monoclinic K2Fe2AlGaH12 (C2, #5) by SevenNet-l3i5+D3(BJ) (machine-learned potential) (remark: doubtful: it relaxed to a cell whose proportions differ from the given one's by over 8%) -> volume of the conventional unit cell 367.4 Å³, number of formula units Z 2, volume per atom 10.21 Å³
Li2SiO3 (Cmc21) by rigid-ion Morse (force field) -> conventional cell volume 240.5 Å³, number of formula units Z 4
rhombohedral AgRuO3 (R-3, #148) by r2SCAN -> conventional cell volume (hexagonal axes) 380.7 Å³, number of atoms in the cell 30
CuCo2Al3 (I4/mmm) by PBEsol -> cell volume 282.3 Å³, number of atoms in the cell 24, volume per atom 11.76 Å³
orthorhombic TiTa2NbSi8 (Pmm2, #25) by PW91 -> unit-cell volume 180.5 Å³, number of formula units Z 1, volume per atom 15.04 Å³
LiIBr2 (P63/mmc) by WC -> cell volume (Z = 2) 245.4 Å³
monoclinic MoTe2 (P21/m, #11) by PBE+D3(BJ) -> volume of the conventional unit cell (12 atoms) 291.0 Å³, volume per atom 24.25 Å³
orthorhombic LaScAl2O6 (Imm2, #44) by MACE-MPA-0+D3(BJ) (machine-learned potential) -> unit cell volume 206.4 Å³, number of formula units Z 2
tetragonal MoCrN (P4/nmm, #129) by OFR2 -> volume of the conventional unit cell 62.81 Å³, number of atoms in the cell 6
cubic NbCo2 (Fd-3m, #227) by PET-OMat-S (machine-learned potential) -> unit-cell volume (24 atoms) 303.5 Å³
Cs2Li3At5 (C2/m) by HSE06 -> unit cell volume 860.6 Å³, number of formula units Z 2
monoclinic Ba2SbSnAs (P21/m, #11) by SevenNet-0 (machine-learned potential) -> unit cell volume 402.4 Å³, number of atoms in the cell 10, volume per atom 40.24 Å³
cubic Ca3InO (Pm-3m, #221) by r2SCAN -> cell volume V 114.8 Å³, number of formula units Z 1
trigonal Sc2Ge2O5 (P-3m1, #164) by rev-vdW-DF2 -> unit cell volume (9 atoms) 117.8 Å³, volume per atom 13.09 Å³
NbSiC2 (P63mc) by PET-OMat-S (machine-learned potential) -> volume of the conventional unit cell (Z = 2) 100.0 Å³
K3Ce3PaS8 (R-3m) by r2SCAN+rVV10 -> cell volume (hexagonal axes, Z = 3) 1332 Å³
orthorhombic Sn5Se4Te (Immm, #71) by r2SCAN -> unit-cell volume 565.7 Å³, number of atoms in the cell 20
defect chalcopyrite HgIn2Te4 (I-4, #82) by PBE -> volume of the unit cell (Z = 2) 521.1 Å³
monoclinic Ta5VC6 (C2/m, #12) by r2SCAN -> cell volume 260.9 Å³, number of atoms in the cell 24
C14H12O6S3 (C2/c) by r2SCAN+rVV10 -> conventional cell volume (140 atoms) 1450 Å³, volume per atom 10.36 Å³
CaLi2As2 (P-3m1) by r2SCAN -> unit-cell volume 105.9 Å³, number of atoms in the cell 5
CaNi5 (P6/mmm) by SevenNet-l3i5 (machine-learned potential) -> unit cell volume (6 atoms) 81.83 Å³
orthorhombic Na2MgI4 (Cmmm, #65) by PET-OMAD-S+D3(BJ) (machine-learned potential) -> conventional cell volume 456.4 Å³, number of atoms in the cell 14, volume per atom 32.60 Å³
orthorhombic La2SeSCl2 (Pmn21, #31) by r2SCAN+D4 -> unit cell volume (12 atoms) 293.8 Å³
hexagonal AgHF2 (P63/mmc, #194) by SevenNet-0 (machine-learned potential) -> cell volume V (8 atoms) 115.8 Å³
Pb2ZrSnO6 (P4mm) by SevenNet-l3i5 (machine-learned potential) -> volume of the unit cell (Z = 1) 147.1 Å³
SrYAl4 (F-43m) by HSE12s+SOC -> unit cell volume 522.9 Å³, number of formula units Z 4
monoclinic YMg5Sn6 (C2/m, #12) by r2SCAN -> cell volume V 593.3 Å³, number of formula units Z 2, volume per atom 24.72 Å³
monoclinic AgInSe2 (C2/m, #12) by PBEsol -> unit cell volume (Z = 2) 173.5 Å³
hexagonal CaHSBr (P63mc, #186) by HSE06 -> unit-cell volume 215.4 Å³, number of atoms in the cell 8
hexagonal Ba2CaH6 (P-62m, #189) by r2SCAN -> conventional cell volume (Z = 1) 141.5 Å³
SrBi2NiSe5 (P3) by r2SCAN -> conventional cell volume 1792 Å³, number of atoms in the cell 63